DFT results

formula, space group, system, method, remark, result
Sc3Ru3GeP2, P-62m, -, r2SCAN, -, L* value 73; CIE a* 4; color parameter b* -2; chroma C* 4
MnNiRh3, Pnma, -, r2SCAN, -, magnetization M 0.00 μ_B/atom
AsS3Te3Y8, R-3m, -, r2SCAN+rVV10, -, unscreened Drude ħω_p 2.40 eV; lowest principal unscreened plasma frequency 1.40 eV; first (lowest) plasmon energy 16.30 eV; solar absorptance αs (opaque) 51 %; VLT (10 nm film) 47 %; hyperbolic spectral bandwidth Δ(ħω) 0.00 eV
TiAu5 intermetallic, Cmmm, at 20 GPa, EAM (force field), -, wavenumber of the lowest-lying optical phonon at the Brillouin zone centre (negative if imaginary) 87.88 1/cm
C11H9N3O2S, P21, -, r2SCAN+rVV10, -, hydrostatic pressure coefficient of the energy gap -93.6 meV/GPa; calculated V(dE_g/dV) 1.09 eV; calculated rate of change of the minimum vertical gap with the natural logarithm of volume 1.14 eV; bulk modulus of elasticity 11.6 GPa
HInSSe, Cmc21, -, r2SCAN+rVV10, -, mean atomic volume 21.1 Å^3/atom
BaMg3Ga intermetallic, P21/m, -, r2SCAN, -, hyperbolic spectral bandwidth Δ(ħω) 0.00 eV; average interband contribution to Im(ε) in the 800–2500 nm range 34
SrCaTi2O6, Pmc21, -, SevenNet-0 (machine-learned potential), -, mean atomic volume 12.0 Å^3/atom
calcium titanium rhodium arsenide Ca2TiRh4As3, P-4m2, -, r2SCAN, -, DOS at EF 0.48 per eV per atom
cerium chromium vanadium oxide CeCr2VO6, R3, -, r2SCAN+U, -, magnetization M 0.30 μ_B/atom
lanthanum plutonium sulfide La3PuS4, C2/m, -, r2SCAN, -, DOS at EF 0.58 per eV per atom
BaLaTi2N5, P4/mmm, +1.5% uniaxial strain along [001], LAK, -, mean atomic volume 14.9 Å^3/atom
Al3Ga4NSb6, R3m, -, PBEsol, -, wavenumber of the lowest-lying optical phonon at the Brillouin zone centre (negative if imaginary) -173.2 1/cm
NiBi2/GaN(10-10) stack, -, -, r2SCAN with HSE06 band edges, this method failed its lab check, n-type SBH 1.16 eV; p-type SBH 1.99 eV
BaAgSeF, P4/nmm, -, r2SCAN, without LO-TO splitting, maximum zone-center phonon frequency (no LO-TO splitting) 268 1/cm
TaBe2 intermetallic, Fd-3m, -, r2SCAN, -, orbital-resolved DOS at EF for Ta 5d (eV⁻¹ per Ta atom) 0.80
hafnium tungsten niobium carbide HfWNb2C4, Pmmm, -, r2SCAN, -, density 10.99 g cm⁻³; average nearest-neighbor distance ⟨dNN⟩ 2.221 Å; lattice constant a 3.169 Å; b-axis lattice constant 4.479 Å; unit-cell edge length c 6.349 Å; average of the 6 shortest interatomic distances from the Nb site 2.242 Å
Cr5Co6Ru intermetallic, Cmmm, -, r2SCAN, -, average Cr Bader charge 0.66 e; average Co Bader charge -0.47 e; average Ru Bader charge -0.48 e
hohmannite (Fe2O(SO4)2·8H2O), -, -, r2SCAN+U+rVV10, -, elastic stiffness constant C44 16.7 GPa; elastic stiffness constant C55 15.9 GPa; elastic stiffness constant C66 19.0 GPa; elastic stiffness constant C14 0.4 GPa; elastic stiffness constant C15 8.7 GPa; elastic stiffness constant C16 3.1 GPa
CeS4Cl4, P-1, -, HSE06, -, max. abs. magnetic moment per Ce atom (within atomic spheres) 0.70 Bohr magnetons
hafnium zirconium boride HfZrB4, P6/mmm, (10-10) plane strained biaxially by -1%, r2SCAN+D3(BJ)-ATM, -, electronic density of states near the Fermi level (within about 0.2 eV) 0.097 states/eV per atom; strain-induced change in total energy 4.036 meV/atom; average in-plane stress (σxx + σyy)/2 (tensile > 0) -6.596 GPa
Ni5Pd3Au6Al2 intermetallic, C2, -, EAM (force field), -, transverse acoustic velocity vT in polycrystalline form 1.758 km s⁻¹; Debye temperature ΘD from the average sound velocity 240.4 K
BaNaO6WY, F-43m, -, LDA, -, calculated band gap 2.48 eV
Ti5FeCo6 intermetallic, Immm, -, r2SCAN + spin-orbit coupling, -, magnetocrystalline energy 0.0001 meV per magnetic atom; spin magnetisation 0.68 T